orthorhombic B4NAs3 (space group Amm2, No. 38) was studied in HSE03, where its volume of the unit cell equals 185.7 Å³ and its number of formula units Z equals 2. Cu4SiGe (space group Imma) was studied in DFT (r2SCAN), where its conventional cell volume equals 315.0 Å³ and its number of formula units Z equals 4. orthorhombic FeOCl (iron(III) oxychloride) (space group Pca2_1, No. 29) was studied in r²SCAN+rVV10, where its volume of the conventional unit cell equals 238.0 Å³ and its number of atoms in the cell equals 12. tetragonal TiPtS4 (space group I4_1md, No. 109) was studied in SevenNet-0 (machine-learned potential), where its conventional cell volume equals 452.9 Å³, its number of formula units Z equals 4 and its volume per atom equals 18.87 Å³. trigonal Al2GaP2As (space group P3m1, No. 156) was studied in GFN1-xTB (tight binding), where its unit cell volume (Z = 1) equals 130.8 Å³. Within r²SCAN+rVV10, monoclinic Tl2PoSe4 (space group C2/m, No. 12) is found to have a unit cell volume of 416.9 Å³ and a number of formula units Z of 2. Within PBE0, cubic RaF2 (radium difluoride) (space group Fm-3m, No. 225) is found to have a cell volume V (12 atoms) of 261.8 Å³. Within DFT-PBEsol, tetragonal Cu3Mg2CdP4 (space group P-42m, No. 111) is found to have a unit cell volume of 177.6 Å³, a number of atoms in the cell of 10 and a volume per atom of 17.76 Å³. Within hybrid DFT (HSE06), cubic CaHF (calcium fluoride hydride) (space group F-43m, No. 216) is found to have a unit cell volume of 162.3 Å³ and a number of atoms in the cell of 12. tetragonal YNbO4 (yttrium orthoniobate) (space group I-4m2, No. 119) was studied in DFT (r2SCAN), where its volume of the unit cell equals 176.6 Å³ and its number of formula units Z equals 2. triclinic BiSb3Nb4O16 (space group P1, No. 1) was studied in DFT (r2SCAN), where its unit cell volume (Z = 1) equals 335.7 Å³. Within PET-OMAD-S (machine-learned potential), CdPbS2 (space group P-4m2) is found to have a cell volume V (Z = 1) of 117.8 Å³. orthorhombic Pb5S4Te (space group Immm, No. 71) was studied in DFT (r2SCAN), where its unit cell volume equals 566.2 Å³ and its number of formula units Z equals 2. Ba2GaSnP (space group P21/m) was studied in DFT (r2SCAN), where its unit-cell volume (Z = 2) equals 350.1 Å³. Within r²SCAN+rVV10, La3O3Se (space group R-3) is found to have a volume of the conventional unit cell (hexagonal axes, Z = 6) of 911.4 Å³ and a volume per atom of 21.70 Å³. TeMoO6 (space group P4mm) was studied in PBE+U, where its unit cell volume equals 111.0 Å³ and its number of formula units Z equals 1. Within DFT (r2SCAN), rock-salt tin monoarsenide is found to have a cell volume of 190.0 Å³ and a number of atoms in the cell of 8. Ta2OsPdSn2 (space group P-4m2) was studied in r²SCAN+rVV10, where its unit cell volume (6 atoms) equals 118.6 Å³. Within DFT (r2SCAN), tetragonal La2CoSb4 (space group P-4m2, No. 115) is found to have a conventional cell volume of 196.6 Å³, a number of formula units Z of 1 and a volume per atom of 28.08 Å³. tetragonal LiV4O5 (space group I4/m, No. 87) was studied in r²SCAN+U, where its unit cell volume (20 atoms) equals 190.2 Å³. Within PBE+D3(BJ), trigonal CuI (copper monoiodide) (space group P3m1, No. 156) is found to have a cell volume (Z = 6) of 305.7 Å³. Within hybrid DFT (HSE06), orthorhombic Cs2CaICl3 (space group Immm, No. 71) is found to have a unit cell volume (14 atoms) of 587.8 Å³ and a volume per atom of 41.99 Å³. rhombohedral BeHg3Te3S (space group R3m, No. 160) was studied in DFT-PBEsol, where its volume of the unit cell (hexagonal axes) equals 684.1 Å³ and its number of formula units Z equals 3. trigonal Ga3Al3P2As4 (space group P3m1, No. 156) was studied in optPBE-vdW, where its unit cell volume equals 274.7 Å³ and its number of formula units Z equals 1. Fe2CoCuB4 (space group Imm2) was studied in DFT-PBEsol, where its unit-cell volume (Z = 2) equals 125.7 Å³. Na2HgSnSSe3 (space group Cm) was studied in optB88-vdW, where its cell volume (16 atoms) equals 448.4 Å³. tetragonal AlFeNi2C (space group P4/mmm, No. 123) was studied in DFT-PBEsol, where its volume of the conventional unit cell equals 51.31 Å³, its number of atoms in the cell equals 5 and its volume per atom equals 10.26 Å³. orthorhombic In2WO6 (space group P2_12_12_1, No. 19) was studied in DFT (r2SCAN), where its unit-cell volume equals 444.2 Å³, its number of atoms in the cell equals 36 and its volume per atom equals 12.34 Å³. hexagonal SrAl2As2 (space group P6_3/mmc, No. 194) was studied in DFT-PBEsol, where its cell volume V equals 244.4 Å³ and its number of atoms in the cell equals 10. tetragonal TiNbMo (space group I4mm, No. 107) was studied in DFT (r2SCAN), where its volume of the unit cell (Z = 2) equals 100.2 Å³. BaTl2 (space group Imma) was studied in SevenNet-l3i5 (machine-learned potential), where its cell volume V (12 atoms) equals 428.8 Å³. monoclinic Ba2Pd2Se3S (space group Pm, No. 6) was studied in WC, where its unit cell volume (8 atoms) equals 217.4 Å³.